First-principles data

r²SCAN gives ErNiAl (space group P-62m) an Im ε_inter at ħω = 0.5 eV of 49, an Im ε_inter at ħω = 0.75 eV of 40, an Im ε_inter at ħω = 1 eV of 30, an Im ε_inter at ħω = 1.25 eV of 25, an Im ε_inter at ħω = 1.5 eV of 15 and an Im ε_inter at ħω = 2 eV of 20.